SevenNet-l3i5 (machine-learned potential) run on Ca5Pt2Sn [I4/mcm] finished: unit-cell volume (32 atoms) = 889.7 Å³, volume per atom = 27.80 Å³